DFT results

* C18H17IO3 (P2_1): r²SCAN+rVV10 electron density-of-states effective mass 9.1 mₑ, N_c at room temperature 6.9e+20 cm⁻³, ΔE to next CB 0.00 eV, effective mass of holes 4.3 mₑ, m_h* (DOS) 5.2 mₑ, valence-band effective DOS at room temperature 2.9e+20 cm⁻³
* K2HgGeO4 (I-4): r²SCAN electron density-of-states effective mass 0.45 mₑ, N_c at room temperature 7.6e+18 cm⁻³, ΔE to next CB 4.35 eV, effective mass of holes 8.3 mₑ, m_h* (DOS) 12 mₑ, valence-band effective DOS at room temperature 1e+21 cm⁻³
* Ag1 Cl8 K4 Na3 (R-3m): r²SCAN+rVV10 electron density-of-states effective mass 0.45 mₑ, N_c at room temperature 7.5e+18 cm⁻³, ΔE to next CB 1.84 eV, effective mass of holes 11 mₑ, m_h* (DOS) 18 mₑ, valence-band effective DOS at room temperature 1.9e+21 cm⁻³
* molybdenum(IV) telluride (P6_3mc): r²SCAN+rVV10 electron density-of-states effective mass 2.5 mₑ, N_c at room temperature 9.7e+19 cm⁻³, ΔE to next CB 0.00 eV, effective mass of holes 1.5 mₑ, m_h* (DOS) 1.5 mₑ, valence-band effective DOS at room temperature 4.8e+19 cm⁻³
* Ir1 Mg1 Ni2 O6 (R3): r²SCAN+U electron density-of-states effective mass 3.3 mₑ, N_c at room temperature 1.5e+20 cm⁻³, ΔE to next CB (same spin) 0.32 eV, absolute energy difference between the majority- and minority-spin conduction band edges 2.79 eV, effective mass of holes 2.3 mₑ, m_h* (DOS) 5.2 mₑ
* Ag1 Ba1 S3 Y1 (Cmcm): r²SCAN electron density-of-states effective mass 0.78 mₑ, N_c at room temperature 1.7e+19 cm⁻³, ΔE to next CB 0.36 eV, effective mass of holes 0.91 mₑ, m_h* (DOS) 0.97 mₑ, valence-band effective DOS at room temperature 2.4e+19 cm⁻³
* Ag2 Ca1 Ge1 S4 (I222): r²SCAN electron density-of-states effective mass 0.29 mₑ, N_c at room temperature 4e+18 cm⁻³, ΔE to next CB 1.03 eV, effective mass of holes 0.43 mₑ, m_h* (DOS) 0.50 mₑ, valence-band effective DOS at room temperature 8.9e+18 cm⁻³
* Bi3 Rb3 S8 Zr1 (R-3m): r²SCAN+rVV10 electron density-of-states effective mass 0.63 mₑ, N_c at room temperature 1.3e+19 cm⁻³, ΔE to next CB 0.43 eV, effective mass of holes 0.98 mₑ, m_h* (DOS) 3.6 mₑ, valence-band effective DOS at room temperature 1.7e+20 cm⁻³